## Ra2YBiO6 (Fm-3m)
r²SCAN results
unit cell volume (Z = 4): 655.2 Å³

## W4S5Se3 (Cm)
PBE+D3(BJ) results
unit cell volume (24 atoms): 439.1 Å³

## trigonal As1 Bi5 Ga5 In1 (P3m1)
GGA-PBEsol results
volume of the unit cell (12 atoms): 373.1 Å³

## orthorhombic ordered W0.5Mo0.5Se2 (Pmma)
SevenNet-0+D3(BJ) (machine-learned potential) results
unit cell volume: 241.1 Å³
number of atoms in the cell: 12
volume per atom: 20.09 Å³

## tetragonal Be1 Cl2 (I-42d)
PET-OMat-S (machine-learned potential) results
volume of the conventional unit cell: 265.8 Å³
number of formula units Z: 4
volume per atom: 22.15 Å³

## tetragonal Li2 P1 Rb1 Se4 (I-42m)
r2SCAN+rVV10 results
volume of the conventional unit cell: 406.6 Å³
number of formula units Z: 2

## cubic F6 Mn1 Pu1 (Fm-3m)
r2SCAN+U results
unit cell volume: 616.6 Å³
number of atoms in the cell: 32

## trigonal Ge2 Ni5 Ru3 Si2 (P3m1)
r²SCAN results
cell volume (12 atoms): 144.1 Å³
volume per atom: 12.01 Å³

## tetragonal Ru1 Ta4 (I4/m)
r²SCAN results
cell volume: 170.2 Å³
number of atoms in the cell: 10
volume per atom: 17.02 Å³

## tetragonal Bi2 Ta1 Ti5 (P4/mmm)
r²SCAN results
unit-cell volume: 150.8 Å³
number of atoms in the cell: 8

## tetragonal Nb1 O8 V1 Y2 (I-4m2)
DFT-LDA results
unit cell volume (24 atoms): 322.6 Å³

## SrRhGe3 (I4mm)
r²SCAN results
unit-cell volume (10 atoms): 201.3 Å³

## orthorhombic Co2 Ge2 Y1 (Fmmm)
PET-OMat-S (machine-learned potential) results
conventional cell volume: 317.5 Å³
number of atoms in the cell: 20
volume per atom: 15.87 Å³

## cubic Cl1 Tl1 (Fm-3m)
r²SCAN results
unit cell volume: 265.9 Å³
number of atoms in the cell: 8
volume per atom: 33.23 Å³

## monoclinic Bi1 Lu2 S6 Sc1 (C2/m)
r2SCAN+rVV10 results
unit cell volume (40 atoms): 962.4 Å³
volume per atom: 24.06 Å³

## trigonal Li2 Se2 Sr1 (P-3m1)
GGA-PBEsol results
unit cell volume: 113.5 Å³
number of atoms in the cell: 5
volume per atom: 22.69 Å³